| formula | space group | case | theory | result |
|---|---|---|---|---|
| AlNaK2P2(010) slab | Ibam | outermost layer K, subsurface P | r2SCAN+rVV10 | outward relaxation of surface K atoms relative to the slab center 0.01 Å |
| ordered Ta0.5Nb0.5C(10-14) slab | R-3m | outermost layer TaNbC2, subsurface TaNbC2 | DFT (r2SCAN) | outward relaxation of surface C atoms relative to the slab center 0.03 Å; outward relaxation of surface Ta atoms relative to the slab center -0.15 Å; outward relaxation of surface Nb atoms relative to the slab center -0.15 Å |
| IrYO4(100) slab | P2_1/c | outermost layer O, subsurface Y, O and IrO | DFT (r2SCAN) | outward relaxation of surface O atoms relative to the slab center -0.04 Å |
| Zr4GeP(001) slab | P4/mcc | outermost layer half a plane of GeP, subsurface 4 Zr | DFT (r2SCAN) | outward relaxation of surface Ge atoms relative to the slab center -0.10 Å; outward relaxation of surface P atoms relative to the slab center -0.34 Å |
| CdNi4Tm(110) slab | F-43m | outermost layer half a plane of Ni, subsurface TmNi2Cd | DFT (r2SCAN) | outward relaxation of surface Ni atoms relative to the slab center -0.26 Å |
| tetragonal lanthanum oxide chloride(103) slab | P4/nmm | outermost layer Cl, subsurface LaO | DFT (r2SCAN) | outward relaxation of surface Cl atoms relative to the slab center 0.12 Å |
| AuSbTe(001) slab | C2/c | outermost layer Sb, subsurface Au | r2SCAN+rVV10 | outward relaxation of surface Sb atoms relative to the slab center -0.29 Å |
| AuGeP(001) slab | C2 | outermost layer Ge, subsurface Au | DFT (r2SCAN) | outward relaxation of surface Ge atoms relative to the slab center -0.32 Å |
| Ti2CuLa5O7S5(101) slab | Pnma | outermost layer Cu, subsurface O | DFT (r2SCAN) | outward relaxation of surface Cu atoms relative to the slab center -0.60 Å |
| ZnSb2F12 (zinc hexafluoroantimonate) | P-1 | (011) surface, outermost layer F, subsurface F and F | r2SCAN+rVV10 | outward relaxation of surface F atoms relative to the slab center 0.12 Å |
| In6ScY5(011) slab | Immm | outermost layer half a plane of Y, subsurface In, Y and In | DFT (r2SCAN) | outward relaxation of surface Y atoms relative to the slab center -0.38 Å |
| Zr2CuLaN4(100) slab | Cmcm | outermost layer Zr2CuLaN4, subsurface Zr2CuLaN4 | DFT (r2SCAN) | outward relaxation of surface La atoms relative to the slab center 0.07 Å; outward relaxation of surface Cu atoms relative to the slab center 0.47 Å; outward relaxation of surface Zr atoms relative to the slab center -0.21 Å |
| Li2GeO3 (lithium metagermanate) | Cmc2_1 | (100) surface, outermost layer Li, subsurface O | DFT (r2SCAN) | outward relaxation of surface Li atoms relative to the slab center -0.13 Å |
| ZnAg2(103) slab | I4/mmm | outermost layer ZnAg2, subsurface ZnAg2 | DFT (r2SCAN) | outward relaxation of surface Ag atoms relative to the slab center -0.02 Å; outward relaxation of surface Zn atoms relative to the slab center 0.07 Å |
| LaSn3S6 | P21/m | (100) surface, ending in Sn over S | r2SCAN+rVV10 | outward relaxation of surface Sn atoms relative to the slab center -0.24 Å |
| Ba4YSbO8 | Cmmm | (010) surface, ending in O over Ba2O | DFT (r2SCAN) | outward relaxation of surface O atoms relative to the slab center -0.02 Å |
| ordered TiGe0.25Si0.75(100) slab | P2_1/m | outermost layer 2 Ti, subsurface GeSi | DFT (r2SCAN) | outward relaxation of surface Ti atoms relative to the slab center -0.19 Å |
| Ba3P4 | Fdd2 | (110) surface, ending in P over Ba | r2SCAN+rVV10 | outward relaxation of surface P atoms relative to the slab center -0.04 Å |
| high cristobalite (silicon dioxide) | - | (100) surface, outermost layer half a plane of O, subsurface Si | DFT (r2SCAN) | outward relaxation of surface O atoms relative to the slab center -2.54 Å |
| Ru2NdGe2(101) slab | I4/mmm | outermost layer Ge, subsurface Ru | DFT (r2SCAN) | outward relaxation of surface Ge atoms relative to the slab center 0.01 Å |
| Ga2Ca6O(010) slab | P2_1/c | outermost layer Ca, subsurface Ca and Ga | DFT (r2SCAN) | outward relaxation of surface Ca atoms relative to the slab center -0.23 Å |
| β-bismuth tetratitanate(110) slab | - | outermost layer Bi, subsurface O | DFT (r2SCAN) | outward relaxation of surface Bi atoms relative to the slab center -0.30 Å |
| Fe2ScSi2(110) slab | Pbcm | outermost layer Si, subsurface Fe | DFT (r2SCAN) | outward relaxation of surface Si atoms relative to the slab center -0.18 Å |
| CoCrO4 (cobalt(II) chromate) | Cmcm | (112) surface, outermost layer O, subsurface O, O and CrO | r2SCAN+U | outward relaxation of surface O atoms relative to the slab center 0.36 Å |